Calculated properties

[r2SCAN meta-GGA] alpha-zirconium oxide phosphate(101̄) slab, ZrO₃-terminated, with O beneath: energy of filled surface states above the top of the valence band = 0.27 eV, azimuthally averaged tensile surface stress = 1.3 N/m
[r2SCAN meta-GGA] CoAuS2 in R-3m, (01-15) surface, ending in half a plane of Au over S: energy of filled surface states above the top of the valence band = 0.11 eV, azimuthally averaged tensile surface stress = 0.6 N/m
[r2SCAN meta-GGA] Y2MnS4 in Cmc21, (100) surface, ending in Y2MnS4 over Y2MnS4: energy of filled surface states above the top of the valence band = 0.15 eV, azimuthally averaged tensile surface stress = 0.6 N/m
[r2SCAN meta-GGA] Ca2TeO5 in C2/c, (11-2) surface, ending in O over 2 O: energy of filled surface states above the top of the valence band = 0.38 eV, offset of the empty surface band minimum below the bulk CBM = 0.12 eV, azimuthally averaged tensile surface stress = 2.1 N/m
[r2SCAN meta-GGA] Sr₃Al₂N₄ (strontium aluminum nitride) in Pnna, (101) surface, Sr-terminated, with Sr and N beneath: energy of filled surface states above the top of the valence band = 0.11 eV, offset of the empty surface band minimum below the bulk CBM = 1.45 eV, azimuthally averaged tensile surface stress = 2.0 N/m
[r2SCAN+rVV10] C₂H₅AgN₂O₅ (glycine silver nitrate) in P2₁/c, (100) surface, terminated by H (out of CH₂), with H, H, C, N, O, CH (out of CH₂) and H beneath: energy of filled surface states above the top of the valence band = 0.13 eV, offset of the empty surface band minimum below the bulk CBM = 0.20 eV, azimuthally averaged tensile surface stress = 0.2 N/m
[r2SCAN meta-GGA] Sr3MoO6 in R-3, (21-34) surface, ending in Sr over SrO6, Sr and 2 Mo: energy of filled surface states above the top of the valence band = 0.94 eV, azimuthally averaged tensile surface stress = 0.0 N/m
[r2SCAN meta-GGA] H-lanthanum borate(111̄) slab, O-terminated, with O and O beneath: energy of filled surface states above the top of the valence band = 0.21 eV, azimuthally averaged tensile surface stress = 1.4 N/m
[r2SCAN meta-GGA] LaF₃ (lanthanum fluoride) in P6₃cm, (112̄0) surface, terminated by a half layer of F, with F beneath: energy of filled surface states above the top of the valence band = 0.22 eV, offset of the empty surface band minimum below the bulk CBM = 0.23 eV, azimuthally averaged tensile surface stress = 1.6 N/m
[r2SCAN+U] ZnCoF₆ (zinc cobalt fluoride) in R3̄, (011̄2) surface, F-terminated, with 2 F beneath: energy of filled surface states above the top of the valence band = 0.24 eV, azimuthally averaged tensile surface stress = 0.7 N/m
[r2SCAN meta-GGA] CaLu₂O₄ (calcium lutetium oxide) in Pnma, (001) surface, O-terminated, with O and Ca beneath: energy of filled surface states above the top of the valence band = 0.13 eV, offset of the empty surface band minimum below the bulk CBM = 0.26 eV, azimuthally averaged tensile surface stress = 0.0 N/m
[r2SCAN meta-GGA] LiNbO3-type zinc metastannate(112̄0) slab in R3c, O-terminated, with O and O beneath: energy of filled surface states above the top of the valence band = 0.57 eV, azimuthally averaged tensile surface stress = 1.0 N/m